Simulation summary

Formula & Space group & Method & Remark & Result \\
\hline
amorphous Sb15Te85 & - & r²SCAN+rVV10 & a learned potential made the glass & harmonic phonon specific heat at 100 K 0.169 J/(g K); harmonic phonon specific heat at 150 K 0.183 J/(g K); harmonic phonon specific heat at 200 K 0.189 J/(g K); harmonic phonon specific heat at 250 K 0.192 J/(g K); harmonic phonon specific heat at 300 K 0.193 J/(g K); harmonic phonon specific heat at 400 K 0.195 J/(g K) \\
CeRh2Si & Cmcm & r²SCAN & - & mean atoms-in-molecules (AIM) basin volume for Ce 19.6 Å3; mean atoms-in-molecules (AIM) basin volume for Rh 20.7 Å3; mean atoms-in-molecules (AIM) basin volume for Si 12.0 Å3 \\